Computed values

| Compound | Space group | Case | Functional | Remark | Result | experiment |
|---|---|---|---|---|---|---|
| CsAmPS4 | P21/m | - | r2SCAN+rVV10 | - | P–S nearest-neighbor distance 2.03 Å; Am–S nearest-neighbor distance 2.93 Å; Cs–S nearest-neighbor distance 3.46 Å | - |
| MnRh5 | Cmmm | - | r2SCAN | - | Mn magnetic moment 3.68 μB | - |
| SmNi4Sn2 | I4/mcm | - | r2SCAN | - | mean atomic volume 16 Å³ per atom | - |
| Li2Sr3Sc2O5Te2 | I4/mmm | - | r2SCAN | - | mean atomic volume 18 Å³ per atom | - |
| Tl3IrF6 | Immm | - | r2SCAN | - | average electron effective mass 0.56 mₑ | - |
| KIn(CO3)2 | R-3 | - | r2SCAN | - | m_e* (DOS) 2.0 mₑ; effective density of states for electrons at T = 300 K 7.2e+19 per cm³; energy distance from the lowest conduction band to the next 1.57 eV; valence-band hole effective mass 5.6 mₑ; m*_DOS,h 15 mₑ; effective valence band density of states (300 K) 1.4e+21 per cm³ | - |
| HoP5 | P21/m | at 300 K | r2SCAN | - | median mean free path of heat-carrying phonons 84 nm; median v_g of heat-carrying phonons 2.9 km s⁻¹; median lifetime of the phonons responsible for heat conduction 25 ps | - |
| RbPmTe2 | R-3m | - | r2SCAN+rVV10 | - | average electron effective mass 0.49 mₑ | - |
| Ga2AlAsTe3 | Cm | - | r2SCAN+SOC | The undoped crystal's own electrons and holes change the coefficient by 10 μV/K or more up to 10¹⁹ per cm³ at 600 K and up to 10¹⁹ at 900 K, and the second set's often at heavier doping and lower temperature too. Those values, of which some even have their sign reversed, hang on the gap, and on giving electrons and holes the same relaxation time. r2SCAN usually makes a gap too narrow. HSE06 gives these bands a gap of 0.75 eV | undoped electrical conductivity over relaxation time along the best-conducting direction at 300 K 0.00085 ×10¹⁸ per Ω m s; undoped electrical conductivity over relaxation time along the best-conducting direction at 600 K 0.17 ×10¹⁸ per Ω m s; undoped electrical conductivity over relaxation time along the best-conducting direction at 900 K 1.4 ×10¹⁸ per Ω m s; undoped σ/τ along the second-best conducting axis at 300 K 0.00066 ×10¹⁸ per Ω m s; undoped σ/τ along the second-best conducting axis at 600 K 0.13 ×10¹⁸ per Ω m s; undoped σ/τ along the second-best conducting axis at 900 K 0.98 ×10¹⁸ per Ω m s | - |
| 8H-ZnS | P63mc | -2.4% biaxial strain in the (10-10) plane | MACE-MPA-0 (machine-learned potential) | - | minimum optical phonon frequency ω_min at the Γ point (imaginary modes negative) 31.21 cm^-1 | - |
| YCuGa3 | I-4m2 | - | r2SCAN | - | average volume of yttrium atoms by Bader partitioning 16.4 Å3; average volume of copper atoms by Bader partitioning 15.9 Å3; average volume of gallium atoms by Bader partitioning 18.4 Å3 | - |
| ZnGa2S4 (zinc thiogallate) | Fd-3m | - | HSE06 | - | computed E_g (direct) 2.49 eV | - |
| RbMnAs | P4/nmm | - | r2SCAN+rVV10 | - | calculated density 4.58 g/cm³; energy relative to competing phases -139 meV per atom; E_coh 3.11 eV per atom | - |
| VS2 | Fmm2 | - | PBEsol+SOC | - | density of states N(E) averaged over approximately E_F ± 0.2 eV 0.584 states/eV per atom; largest on-site spin moment 0.694 μB; largest orbital moment magnitude on any atom 0.001 μB | - |
| MgCd3O4 | Pmmm | Li incorporated on the Cd sublattice (LiCd), 2t (x, y, z) = (0.5, 0.5, 0.24) | HSE06 | - | transition level ε(0/−) measured from the VBM 0.01 eV; transition level ε(0/−) measured down from the CBM 1.27 eV | - |
| Ni4Co2AuIn3 | Pm | -0.75% (001) biaxial strain | HSE06 | doubtful | strain energy 0.896 meV per atom; avg. in-plane stress (+ = tension) -1.229 GPa | - |
| Cr2NiCN | Cmc2_1 | - | SevenNet-0 (machine-learned potential) | - | enthalpy of formation -0.2 eV per atom | - |
| CdBe3Se4 | P21 | - | r2SCAN+rVV10 | - | energy relative to competing phases 27 meV per atom | - |
| D022 tantalum trialuminide | - | - | r2SCAN+rVV10 | - | unit-cell edge length a 3.830 Å; c 8.491 Å | a = 3.84, c = 8.56 Å (DO22) |
| CaScPu2O8 | P2 | - | r2SCAN+U | - | EFG tensor eigenvalue V_zz for Ca 3.50 ×10²¹ V/m²; quadrupole asymmetry parameter for calcium 0.47; absolute value of eQV_zz/h at the calcium nucleus 3.46 MHz; position of the highest-frequency peak in the calcium NQR spectrum 0.723 MHz; EFG tensor eigenvalue V_zz for Sc 1.79 ×10²¹ V/m²; quadrupole asymmetry parameter for scandium 0.48 | - |
| Ba2Au2Al6Si3 | I4mm | - | r2SCAN | - | interband ε_2 at 3 eV 18; interband ε_2 at 5 eV 7.4 | - |
| RhPtIn4 | P4/mmm | - | r2SCAN | - | elastic modulus c11 147 GPa; elastic modulus c12 87.4 GPa; elastic modulus c13 87.7 GPa; elastic modulus c33 145 GPa; elastic modulus c44 33.5 GPa; elastic modulus c66 30.9 GPa | - |
| Pd5BiAs | P4/mmm | - | r2SCAN | - | PDOS(E_F) of palladium 4d orbitals per eV per atom of Pd 0.48; PDOS(E_F) of bismuth 6s orbitals per eV per atom of Bi 0.11; PDOS(E_F) of bismuth 6p orbitals per eV per atom of Bi 0.82; PDOS(E_F) of arsenic 4s orbitals per eV per atom of As 0.14; PDOS(E_F) of arsenic 4p orbitals per eV per atom of As 0.54 | - |
| WRu2Si | - | (110)-oriented film, with a thickness of about 8 Å, orientation given in the ordered crystal's own axes | LDA | - | density of states N(E) averaged over approximately E_F ± 0.2 eV 0.780 states/eV per atom | - |